Computed values

MgCdGa4O8 [F-43m] was studied in DFT (LDA), where its cell volume V (56 atoms) equals 606.2 Å³. AlAg5Zn2 [I4/mmm] was studied in DFT (PBEsol), where its cell volume V (16 atoms) equals 252.3 Å³.